Cr$_{2}$BiAgO$_{8}$ (No. 82) | r²SCAN + spin-orbit coupling (remark: The undoped crystal's own electrons and holes change the coefficient by 10 μV/K or more up to 10¹⁹ per cm³ at 900 K, and the second set's often at heavier doping and lower temperature too. Those values hang on the gap, and on giving electrons and holes the same relaxation time. r2SCAN usually makes a gap too narrow. HSE06 gives these bands a gap of 2.28 eV; The holes are so heavy that they may hop rather than move in bands, which the calculation assumes) | undoped Seebeck coefficient (900 K): -552 μV/K